1. Ca2CuO3 (Immm): DFT-PBEsol volume of the unit cell 146.5 Å³, number of atoms in the cell 12
2. Cs2GeCl6 (Fm-3m): PET-OMAD-S (machine-learned potential) volume of the unit cell 1064 Å³, number of formula units Z 4
3. InGeSbTe3 (P3m1): LAK (remark: doubtful: it relaxed to a cell whose proportions differ from the given one's by over 8%) unit cell volume 212.8 Å³, number of formula units Z 1
4. monoclinic GeTa2O6 (C2/c): DFT-r2SCAN volume of the unit cell 453.6 Å³, number of atoms in the cell 36
5. orthorhombic Cd5S4Se (Imm2): DFT-r2SCAN cell volume (20 atoms) 520.8 Å³
6. Lu2ScBiO6 (R3): MACE-MPA-0+D3(BJ) (machine-learned potential) cell volume V (hexagonal axes) 412.4 Å³, number of formula units Z 3
7. monoclinic Gd3La9OCl34 (Pm): DFT-r2SCAN conventional cell volume 1251 Å³, number of formula units Z 1
8. monoclinic Ga3Ni2Mg4 (C2/m): DFT-r2SCAN unit-cell volume 298.3 Å³, number of atoms in the cell 18